First-principles data

r2SCAN+rVV10 run on tetragonal Y2Ge2O7(101) covered by cubic CdTe(110), coincidence cell 2 finished: work of separation = 0.704 J/m², shortest distance across = 2.22 Å, interface dipole = 0.244 eV
r2SCAN+U run on monoclinic iron(II) titanate (space group Cc) finished: largest spin moment within a sphere = 3.40 μB, mean spin splitting in the top 1 eV of filled states = 0.019 eV, mean spin splitting in the bottom 1 eV of empty states = 0.029 eV, best other order less best altermagnet = 1.7 meV per magnetic atom; vs lab value: FeTiO3 (R-3): ordered moment = 4 μB (for Fe, approximate, neutron diffraction)
r2SCAN+U+rVV10 run on rhombohedral NiTiF6 (space group R-3) finished: volume = 12.0 Å³/atom
r2SCAN+U run on rhombohedral La2CoGaO6 (space group R-3) finished: mean on site force constant (La) = 185 N/m, mean on site force constant (Co) = 446 N/m, mean on site force constant (Ga) = 279 N/m, mean on site force constant (O) = 184 N/m
DFT-LDA run on trigonal barium disilicide (space group P-3m1), -0.75% biaxial strain parallel to (11-20) (remark: doubtful) finished: resistivity times mean free path, ρλ (mean over directions) = 23.80 10⁻¹⁶ Ω m²
AM05 run on V2CoNiSi2 (space group P-4m2), -0.5% biaxial strain in the (001) plane finished: density of states within about 0.2 eV of the Fermi level = 1.069 states/eV per atom, largest spin moment on one atom = 0.000 μB
r2SCAN+rVV10 run on monoclinic gallium tribromide (space group P2_1/c) finished: energy above hull = 0.0 meV/atom, cohesive energy = 2.78 eV/atom, density = 4.07 g/cm³; vs lab value: GaBr3 (orthorhombic): density = 3.69 g/cm³ (298 K); GaBr3 (phase not stated): cohesive energy = 2.64 eV per atom (heats of formation)
r2SCAN+U run on triclinic CuTeF6 (space group P-1) finished: net moment = 0.00 μB/atom
HSE06 hybrid DFT run on alpha-Al2O3 (space group R-3c), C on Al's site next to N on O's site finished: metastable transition level above valence band (0/-1) = 5.80 eV, metastable transition level below conduction band (0/-1) = 2.30 eV, metastable transition level above valence band (-1/-2) = 5.00 eV, metastable transition level below conduction band (-1/-2) = 3.10 eV
r2SCAN+rVV10 with HSE06 band edges run on tetragonal barium ditelluride (space group I4/mcm), H_{i} center (remark: further charges may be stable) finished: zero phonon line (electron capture at charge +1) = 0.80 eV, relaxation energy (electron capture at charge +1) = 0.62 eV, mean phonon energy (electron capture at charge +1) = 11 meV, lower bound on the Huang Rhys factor (electron capture at charge +1) = 54.4, classical barrier to nonradiative capture (electron capture at charge +1) = 0.01 eV
r2SCAN meta-GGA run on Sr2RhO4 (space group I41/acd), neutral O vacancy, O-rich finished: defect formation energy = 2.77 eV
r2SCAN meta-GGA run on LaPt2In2 (space group I4/mmm) finished: interband ε2 (0.5 eV) = 71, interband ε2 (0.75 eV) = 41, interband ε2 (1 eV) = 20, interband ε2 (1.25 eV) = 16, interband ε2 (1.5 eV) = 10, interband ε2 (2 eV) = 8.4
r2SCAN meta-GGA run on La4Ga2O9 cuspidine, 300 K finished: frequency below which heat is carried (50%) = 38 cm-1, frequency below which heat is carried (90%) = 116 cm-1
HSE06+D3(BJ) run on TaCl3Br (space group Immm), neutral Br vacancy, 30-atom cell finished: calculated widest gap near the Fermi level = 1.216 eV, calculated gap between filled and empty levels = 1.130 eV, net spin moment of the cell = 1 μB, largest spin moment on one atom = 0.195 μB
r2SCAN+U run on triclinic MgFeF6 (space group P-1) finished: mean on site force constant (Mg) = 166 N/m, mean on site force constant (Fe) = 537 N/m, mean on site force constant (F) = 129 N/m
r2SCAN meta-GGA run on orthorhombic Y2Zn5Al3 (space group Ibam) finished: wavelength (dip in reflectance) = 600 nm, reflectance (dip in reflectance) = 51 %